First-principles data

When Ca2Pd3Al [R-3m] is calculated with r²SCAN, the elastic constant (C11) is 160 GPa, the elastic constant (C12) is 54.0 GPa, the elastic constant (C13) is 60.6 GPa, the elastic constant (C33) is 170 GPa, the elastic constant (C44) is 23.3 GPa and the elastic constant (C14) is 6.2 GPa.
We ran r²SCAN on monoclinic Cr<sub>5</sub>InSe<sub>8</sub> [C2/m, monoclinic] and found that its elastic constant (C44) is 28.8 GPa, its elastic constant (C55) is 26.0 GPa, its elastic constant (C66) is 31.5 GPa, its elastic constant (C15) is 6.8 GPa, its elastic constant (C25) is 5.8 GPa and its elastic constant (C35) is 10.9 GPa.
When triclinic C<sub>13</sub>H<sub>17</sub>BO<sub>3</sub> [P-1, triclinic] is calculated with r²SCAN+rVV10, the elastic constant (C44) is 5.5 GPa, the elastic constant (C55) is 3.9 GPa, the elastic constant (C66) is 2.8 GPa, the elastic constant (C14) is 0.0 GPa, the elastic constant (C15) is -1.0 GPa and the elastic constant (C16) is 1.2 GPa.
When monoclinic CaGe<sub>2</sub>O<sub>7</sub>V [C2, monoclinic] is calculated with r²SCAN+U, the elastic constant (C11) is 255 GPa, the elastic constant (C12) is 101 GPa, the elastic constant (C13) is 115 GPa, the elastic constant (C22) is 169 GPa, the elastic constant (C23) is 109 GPa and the elastic constant (C33) is 222 GPa.
We ran r²SCAN on cubic Cu<sub>5</sub>Gd [F-43m, cubic] and found that its elastic constant (C11) is 172 GPa, its elastic constant (C12) is 94.2 GPa and its elastic constant (C44) is 33.5 GPa.
When monoclinic CuP<sub>2</sub>O<sub>6</sub> (copper metaphosphate) [C2/c, monoclinic] is calculated with r²SCAN, the elastic constant (C44) is 17.3 GPa, the elastic constant (C55) is 21.6 GPa, the elastic constant (C66) is 38.6 GPa, the elastic constant (C15) is 20.8 GPa, the elastic constant (C25) is -11.9 GPa and the elastic constant (C35) is -5.0 GPa.
We ran r²SCAN on Fe3Co4Ga [P4/mmm] and found that its elastic constant (C11) is 382 GPa, its elastic constant (C12) is 84.0 GPa, its elastic constant (C13) is 154 GPa, its elastic constant (C33) is 301 GPa, its elastic constant (C44) is 151 GPa and its elastic constant (C66) is 77.5 GPa.
When monoclinic In<sub>3</sub>Sr<sub>2</sub>Zn [Cm, monoclinic] is calculated with r²SCAN, the elastic constant (C44) is 32.5 GPa, the elastic constant (C55) is 24.8 GPa, the elastic constant (C66) is 32.4 GPa, the elastic constant (C15) is 0.6 GPa, the elastic constant (C25) is 5.5 GPa and the elastic constant (C35) is -1.6 GPa.